First-principles data

* thallium molybdenum fluoride Tl3MoF6 (R-3m, rhombohedral): r2SCAN+U shifted to the HSE06 gap refractive index at 589 nm (across c) 2.04, refractive index at 589 nm (along c) 2.03
* β-Ga2O3(100)–CrB interface: r2SCAN with HSE06 band edges (remark: this method failed its lab check) electron barrier 0.12 eV, hole barrier 4.06 eV
* Fe2Ni (Immm): MACE-MPA-0 (machine-learned potential) volume 11.5 Å³/atom
* Y2Au4ZnAl3 (P-4m2): DFT (r2SCAN) electrons per atom (filled shells, Al 3p) 2.6, band centre from the Fermi level (filled shells, Al 3p) -3.23 eV
* K3Ag(ClO4)4 (Pm), no spin: hybrid DFT (HSE06) computed band gap 5.80 eV
* Ti3CrPt12 (P4/mmm), Zr substituting for Ti (site 2 of 2), 1 in 6: DFT (PBEsol) lattice constant a 3.906 Å, lattice constant c 15.62 Å, mean distance from the doped site to its 12 nearest neighbours 2.787 Å, change in volume per atom 1.022 %
* LaMgAuGa intermetallic (F-43m, cubic): DFT (r2SCAN) reflectance (450 nm) 49 %, reflectance (550 nm) 62 %, reflectance (633 nm) 68 %, reflectance (650 nm) 69 %
* Fm-3m CoSi2(111) on a R-3m Bi(0001) substrate: r2SCAN+rVV10 work of separation 0.806 J/m², shortest distance across 2.74 Å, contact potential 1.08 eV
* cesium rubidium cerium chloride CsRb2CeCl6 (R3, rhombohedral): MACE-MPA-0 (machine-learned potential) formation energy -2.22 eV/atom
* Bi6HfO16P2 (C2, monoclinic), point defect Bi_i, in the growth environment that most promotes this defect: r2SCAN with HSE06 band edges formation energy with Fermi level at valence band top (charge +3) -3.69 eV, formation energy with Fermi level at valence band top (charge +2) -1.12 eV, formation energy with Fermi level at valence band top (charge +1) 1.71 eV, formation energy with Fermi level at valence band top (charge 0) 5.00 eV, formation energy with Fermi level at valence band top (charge -1) 7.83 eV
* C6H9N3S2 (P21), +3% biaxial strain in the (001) plane: HSE06+D3(BJ) electron effective mass 1.88 m_e
* Hf4Mo intermetallic (C2/m, monoclinic): DFT (r2SCAN) shortest distance from Mo to another atom 2.683 Å
* TiIr2Ga (P4/mmm), neutral Ti-on-Ir antisite, 32-atom cell: r2SCAN+SOC density of states within about 0.4 eV of the Fermi level 0.487 states/eV per atom
* scandium rhodium antimonide ScRh5Sb (P4/mmm, tetragonal): PET-MAD-S 1.6 (machine-learned potential) volume 16.4 Å³/atom
* Pm-3m ScPd3(100) on a Fm-3m TaN(100) substrate: r2SCAN+rVV10 work of separation 2.78 J/m², shortest distance across 2.39 Å, contact potential 1.66 eV
* RhAsSe (Pca2_1, orthorhombic): DFT (r2SCAN) field gradient Vzz (Rh) -3.71 ×10²¹ V/m², field gradient's asymmetry (Rh) 0.23, field gradient Vzz (As) 23.5 ×10²¹ V/m², field gradient's asymmetry (As) 0.00, quadrupole coupling size (As) 177 MHz, highest NQR line (As) 88.3 MHz
* Al5As2PSe3 (Pmm2): DFT (r2SCAN) electron effective mass 0.44 m_e
* rubidium sodium scandium fluoride Rb2NaScF6 (Fm-3m, cubic): DFT (r2SCAN) electrons per atom (filled shells, Rb 4p) 6.0, band centre from the valence band top (filled shells, Rb 4p) -6.62 eV, electrons per atom (filled shells, Sc 3d) 1.1, band centre from the valence band top (filled shells, Sc 3d) -1.54 eV, electrons per atom (filled shells, F 2p) 5.7, band centre from the valence band top (filled shells, F 2p) -0.87 eV
* lanthanum indium telluride La3InTe6 (P2_1/m, monoclinic): DFT (r2SCAN) electronic permittivity by r2SCAN 11.15
* GeTeSe (C2/m, monoclinic), for T = 600 K: r2SCAN+rVV10 frequency below which heat is carried in 100 nm grains (50%) 60 cm-1, frequency below which heat is carried in 100 nm grains (90%) 104 cm-1
* Ru5Al2 (R-3m), on the lattice of Fe5Al2: hybrid DFT (HSE06) magnetic moment 0.30 μB/atom
* 6H SiC(10-10) on a Fm-3m PbSe(100) substrate: r2SCAN+rVV10 shortest distance across 2.01 Å
* RuSc2GeSi(0 1 0) surface (C2/m, monoclinic), t_film = 6.1 Å: hybrid DFT (HSE06) work function 4.02 eV
* C26H24CoN10O4S4 (P-1): r2SCAN+rVV10 shifted to the HSE06 gap computed onset above band gap 0.05 eV, onset of direct absorption at 10 per μm 4.10 eV, direct absorption at 589 nm 0.00 per μm, efficiency of an ideal solar cell 0.5 μm thick by direct absorption 13.8 %